Computed values

Crystal & Symmetry & Case & Theory & Remark & Result \\
\hline
CsCl-type AlIr & - & -1.5% uniaxial deformation along [001] & DFT (PBEsol) & - & lowest optical phonon frequency at Γ (imaginary shown as negative) 295.9 cm^-1 \\
monoclinic aluminum niobate & - & - & r2SCAN meta-GGA & - & lowest optical phonon frequency at Γ (imaginary shown as negative) 124.9 cm^-1; average ε∞ 3.899; static refractive index n(0) averaged over directions 1.974 \\
Al5AsN4 & Imm2, No. 44 & - & PET-OMat-S (machine-learned potential) & - & lowest optical phonon frequency at Γ (imaginary shown as negative) 126.2 cm^-1 \\
GePb & Imm2, No. 44 & - & r2SCAN meta-GGA & metallic, and in good metals electrons carry most of the heat; the lattice part leaves out scattering by electrons, so may be too high & lowest optical phonon frequency at Γ (imaginary shown as negative) 35.84 cm^-1; Tr(κL)/3 at 300 K 6.065 W/m·K \\
L12 Rh3Ti & - & - & HSE03 & - & lowest optical phonon frequency at Γ (imaginary shown as negative) 171.7 cm^-1 \\
Ba2CN2Br2 & C2/m & -1.5% biaxial strain in the (001) plane & DFT (PBEsol) & - & lowest optical phonon frequency at Γ (imaginary shown as negative) 59.50 cm^-1; average ε∞ 3.508; static refractive index n(0) averaged over directions 1.873 \\
MoRh & P4/mmm & - & vdW-DF2 & - & lowest optical phonon frequency at Γ (imaginary shown as negative) 125.4 cm^-1 \\
ZrGeO4 (zirconium germanate) & C2/m, No. 12 & - & r2SCAN meta-GGA & - & lowest optical phonon frequency at Γ (imaginary shown as negative) 85.78 cm^-1 \\